We ran r2SCAN+rVV10 on Sn3PbSe4 (Cmmm, #65) and found that its energy above hull (E_hull) is 35 meV per atom, its cohesive energy is 3.53 eV per atom, its DOS at the Fermi level is 0.013 per eV per atom, its γ_band is 0.24 mJ/(mol K²), its ρ is 6.67 g/cm³ and its ΔHf (incl. SOC) is -0.461 eV per atom.
We ran r2SCAN+rVV10 on U2MgTl2Se6 (C2/m, #12) and found that its energy above hull (E_hull) is 37 meV per atom, its cohesive energy is 4.37 eV per atom, its DOS at the Fermi level is 0.21 per eV per atom, its γ_band is 5.6 mJ/(mol K²), its ρ is 6.90 g/cm³ and its ΔHf (incl. SOC) is -1.187 eV per atom.
We ran r²SCAN on Pd7Ca3Sb4 (C2/m, #12) and found that its energy above hull (E_hull) is 15 meV per atom, its cohesive energy is 4.01 eV per atom, its DOS at the Fermi level is 0.39 per eV per atom, its γ_band is 13.0 mJ/(mol K²), its ρ is 7.82 g/cm³ and its ΔHf (incl. SOC) is -0.784 eV per atom.
When Ga3Co4Sc2 (Cmce, #64) is calculated with r²SCAN, the energy above hull (E_hull) is 80 meV per atom, the cohesive energy is 4.27 eV per atom, the DOS at the Fermi level is 0.48 per eV per atom, the γ_band is 10.17 mJ/(mol K²) and the ρ is 6.85 g/cm³.
When Sr12RhAu6 (R-3) is calculated with r²SCAN, the energy above hull (E_hull) is 33 meV per atom, the cohesive energy is 3.05 eV per atom, the DOS at the Fermi level is 0.47 per eV per atom, the γ_band is 21.1 mJ/(mol K²), the ρ is 5.46 g/cm³ and the ΔHf (incl. SOC) is -0.553 eV per atom.
When ScZr2Al3 (Imma) is calculated with r²SCAN, the energy above hull (E_hull) is 51 meV per atom, the cohesive energy is 4.83 eV per atom, the DOS at the Fermi level is 0.72 per eV per atom, the γ_band is 10.20 mJ/(mol K²) and the ρ is 4.44 g/cm³.
We ran r²SCAN on CaGe (Cmcm) and found that its energy above hull (E_hull) is 0.0 meV per atom, its cohesive energy is 3.74 eV per atom, its DOS at the Fermi level is 0.34 per eV per atom, its γ_band is 1.60 mJ/(mol K²) and its ρ is 3.80 g/cm³.
We ran r²SCAN on Mg2AgZn (Pmmm) and found that its energy above hull (E_hull) is 31 meV per atom, its cohesive energy is 2.08 eV per atom, its DOS at the Fermi level is 0.27 per eV per atom, its γ_band is 2.60 mJ/(mol K²) and its ρ is 5.21 g/cm³.
We ran r²SCAN on BiCo3La6 (P21/m, #11) and found that its energy above hull (E_hull) is 141 meV per atom, its cohesive energy is 4.19 eV per atom, its DOS at the Fermi level is 0.62 per eV per atom, its γ_band is 14.5 mJ/(mol K²), its ρ is 7.07 g/cm³ and its ΔHf (incl. SOC) is -0.185 eV per atom.
When GaAg4Ca5 (P4/mmm, #123) is calculated with r²SCAN, the energy above hull (E_hull) is 34 meV per atom, the cohesive energy is 2.79 eV per atom, the DOS at the Fermi level is 0.62 per eV per atom, the γ_band is 14.7 mJ/(mol K²) and the ρ is 4.68 g/cm³.
When Ti5Mo (P-1) is calculated with r²SCAN, the energy above hull (E_hull) is 33 meV per atom, the cohesive energy is 4.85 eV per atom, the DOS at the Fermi level is 1.10 per eV per atom, the γ_band is 15.54 mJ/(mol K²) and the ρ is 5.52 g/cm³.
When TiSrGe3 (P63/mmc, #194) is calculated with r²SCAN, the energy above hull (E_hull) is 76 meV per atom, the cohesive energy is 4.16 eV per atom, the DOS at the Fermi level is 0.45 per eV per atom, the γ_band is 5.25 mJ/(mol K²) and the ρ is 5.58 g/cm³.